First-principles data

## FeAl3 (iron trialuminide) (No. 136), electrons as charge carriers
r²SCAN + SOC results
remark: The undoped crystal's own electrons and holes change the coefficient by 10 μV/K or more up to 10¹⁸ per cm³ at 300 K, up to 10²⁰ at 600 K and up to 10²⁰ at 900 K, and the second set's often at heavier doping and lower temperature too. Those values, of which some even have their sign reversed, hang on the gap, and on giving electrons and holes the same relaxation time. HSE06 gives these bands a gap of 0.65 eV
thermoelectric power (TEP) at 900 K with doping of 1e+18 per cubic centimetre: 85 μV K⁻¹
thermoelectric power (TEP) at 900 K with doping of 1e+19 per cubic centimetre: 65 μV K⁻¹
thermoelectric power (TEP) at 900 K with doping of 1e+20 per cubic centimetre: -126 μV K⁻¹
thermoelectric power (TEP) at 900 K with doping of 1e+21 per cubic centimetre: -188 μV K⁻¹

## LiN (No. 71)
DFT-r2SCAN results
main component V_zz of the EFG tensor at N: -1.42 ×10²¹ V/m²
asymmetry parameter of the electric field gradient at N: 0.14
N NQCC (absolute value): 0.703 MHz
highest zero-field quadrupole resonance frequency of the N nuclei: 0.551 MHz

## Cs3SbO3 (No. 198)
r²SCAN+rVV10 results
energy above the convex hull: 0.0 meV per atom
cohesive energy (E_coh): 3.66 eV per atom
density ρ: 5.05 g/cm³
formation energy E_f calculated with spin–orbit coupling (SOC): -1.705 eV per atom

## BiAsTe (No. 12), at 1 GPa
HSE06+D3(BJ) results
min. optical phonon freq. at Γ (imag. as negative): -81.44 cm-1

## Mn2OsC6As6 (P-31m)
DFT-r2SCAN results
min. optical phonon freq. at Γ (imag. as negative): 28.35 cm-1

## B1 thallous chloride
r²SCAN+rVV10 results
average Bader charge of Tl: 0.73 e
average Bader charge of Cl: -0.73 e

## Zr2AuAl3 (No. 166)
DFT-r2SCAN results
Zr-site μ_spin magnitude (incl. SOC): 0.28 μB
net spin magnetic moment including spin–orbit interaction: 0.81 μB per formula unit

## Zn2MoO4(TeO3) (No. 4), vacancy on the O sublattice (VO), site 2a at 0.25 0.99 0.05
r²SCAN with HSE06 band edges results
transition level ε(2+/0) measured from the VBM: 2.70 eV
transition level ε(2+/0) measured down from the CBM: 2.10 eV

## CsRbAu2O2 (No. 38)
r²SCAN+rVV10 shifted to the HSE06 gap results
calculated absorption onset energy minus bandgap: 0.15 eV
direct-transition absorption coefficient α(589 nm): 0.00 per μm
theoretical maximum power conversion efficiency of a 0.5 μm thick solar cell from direct absorption: 11.6 %

## LiSnCl3 (lithium trichlorostannate) (No. 6)
SevenNet-l3i5 (machine-learned potential) results
ΔH_f: -1.4 eV per atom

## CaAg2Si2 (No. 139)
DFT-PBEsol results
cell volume per atom: 19 Å³/atom

## RuRh6Zn (P4/mmm)
DFT-r2SCAN results
spectral width of the hyperbolic regime: 0.00 eV
⟨ε_2^inter⟩ (800–2500 nm): 101

## ZnAlSbTe (R3m)
DD-RSH-CAM with spin-orbit coupling results
calculated DD-RSH-CAM minimum direct gap minus fundamental gap: 0.00 eV

## Ti5Si2Sb2 (No. 64)
DFT-r2SCAN results
5p-projected electron count per Sb site in the occupied bands: 3.7
occupied Sb 5p band centre relative to E_F: -3.48 eV

## ZnFeGeO4 (P4122)
r²SCAN+U results
bulk modulus K: 181 GPa

## TlBaPuCl6 (No. 163)
r²SCAN+rVV10 results
magnetic moment at the Pu site: 4.71 μB

## SiO2 (silicon dioxide) (No. 40), at 8 GPa
HSE06+BSE results
lowest direct exciton binding energy: 1.230 eV
refractive index at 589 nm including excitonic effects: 1.603
experiment: SiO2 (quartz, P3121) at ambient pressure: refractive index = 1.553 (at 589.3 nm, 293 K); SiO2 (α-quartz, P3121) at ambient pressure: exciton binding energy = 0.6 eV (single crystal, approximate, absorption edge minus first exciton peak)

## DyRu2Si2 (No. 139)
DFT-r2SCAN results
bulk modulus K: 163 GPa

## SnO (stannous oxide) (No. 31)
r²SCAN + SOC results
thermopower S (undoped, a direction, 900 K): -952 μV K⁻¹
intrinsic b-axis thermopower at 900 K: 58 μV K⁻¹
intrinsic S_cc(900 K): 77 μV K⁻¹

## PdAuSe2 (No. 166)
DFT-r2SCAN results
calculated band gap E_g: 0.0 eV

## PrH2 (111) [Fm-3m]/Ga7Te10 (01-12) [R32] stack
r²SCAN+rVV10 results
shortest nearest-neighbor distance across the interface: 2.96 Å
interfacial dipole: -1.73 eV

## CIF3 (trifluoromethyl iodide) (No. 64)
r²SCAN+rVV10 results
average Bader volume of C: 3.9 Å^3
average Bader volume of I: 44.7 Å^3
average Bader volume of F: 15.1 Å^3

## ErMn2Ge2 (I4/mmm)
DFT-r2SCAN results
remark: metallic, and in good metals electrons carry most of the heat
bulk/shear modulus ratio: 1.77
longitudinal elastic wave velocity (v_l): 4.39 km/s
sound velocity v_T (shear mode): 2.49 km/s
Debye sound velocity v_D: 2.77 km/s
Debye temperature: 316 K
theoretical minimum κ_L: 0.77 W/(m K)

## InGa4As2Sb3 (R3m), (11-20) surface, 4.3 Å film
DFT-r2SCAN results
surface ionization energy: 5.2 eV